DFT results

| Crystal | Symmetry | Case | Theory | Remark | Result |
|---|---|---|---|---|---|
| Ca2TaWN5 | Cmc21 | - | DFT-r2SCAN | signs depend on the cell's orientation | electrons' part of the Pockels coefficient (r33) -1.27 pm/V; electrons' part of the Pockels coefficient (r51) 1.69 pm/V; electrons' part of the Pockels coefficient (r23) 0.10 pm/V; electrons' part of the Pockels coefficient (r42) 0.14 pm/V; electrons' part of the Pockels coefficient (r13) 1.10 pm/V |
| InBa2Sb2 | Cmc2_1, #36 | - | r²SCAN+rVV10 | - | volume 39.7 Å³/atom |
| CaOsO4 | Cmcm | - | DFT-r2SCAN | - | energy of formation -1.90 eV/atom |
| Rh5Sb | Cmmm | - | DFT-r2SCAN | - | plasma frequency 4.21 eV; rms Fermi velocity 3.02 ×10⁵ m/s; resistivity times mean free path 9.11 ×10⁻¹⁶ Ω m²; lowest plasma frequency 3.12 eV; highest plasma frequency 4.87 eV; resistivity times mean free path along best axis 7.01 ×10⁻¹⁶ Ω m² |
| NiSiO3(110) | C2/c, #15 | top layer O, then Ni and O, from the bulk band edges | r²SCAN+U | - | surface ionization energy 7.63 eV |
| ordered Tl2Ge0.5Si0.5S3 | P1, #1 | - | r²SCAN+rVV10 | - | mean Bader basin volume (Tl) 30.0 Å³; mean Bader basin volume (Ge) 12.6 Å³; mean Bader basin volume (Si) 5.7 Å³; mean Bader basin volume (S) 29.1 Å³ |
| Ce3GeN | Pm-3m, #221 | - | DFT-PBEsol | - | density of states within about 0.2 eV of the Fermi level 1.852 states/eV per atom; spin polarisation near the Fermi level 15.94 %; largest spin moment on one atom 0.471 μB |
| BaSiP2O8 | C2/m, #12 | - | r²SCAN0 | - | net moment 0.00 μB/atom |